Simulation summary

r2SCAN predicts that MnNi₁₂Sn₃ intermetallic in P4/mmm has a states at the Fermi level of 0.65 per eV per atom.
PET-OMat-S (machine-learned potential) predicts that ZrRhPdCu intermetallic in Pmmm has a bulk modulus of 170 GPa.
r2SCAN gives Sr2MnTeO6 in P21/c a density of 5.83 g/cm³, an energy above competing phases of 31 meV/atom and a cohesive energy of 4.94 eV/atom.
r2SCAN gives Lu2 O4 in C2/m a formation energy of -3.20 eV per atom.
r2SCAN+U gives a neutral O-site vacancy in strontium cobalt oxide (Sr₂Co₂O₅) in Ima2 (site 8c at 0.0 0.75 0.25, O-rich) a formation energy of 1.03 eV.
When SrWO4 (I41/a) is measured, the formation enthalpy is -1635 kJ/mol (298 K). When SrWO4 (tetragonal, I41/a) is measured, the density is 6.372 g/cm³ (X-ray). r2SCAN predicts that strontium tungstate in P2₁/c has an energy above hull of 65 meV/atom, a cohesive energy of 6.35 eV/atom, a density of 5.92 g/cm³ and a formation energy with spin-orbit coupling of -2.817 eV/atom.
r2SCAN gives Ho1 O2 Te1 Y1 in P2₁/m a nearest neighbours (Ho–O) of 2.20 Å, a nearest neighbours (Y–O) of 2.24 Å and a nearest neighbours (Y–Te) of 3.15 Å.
PET-OMAD-S+D3(BJ) (machine-learned potential) gives a sheet of zinc indium sulfide (Zn₂In₂S₅) in R3m (1 layer) a cleavage energy of 0.96 J/m².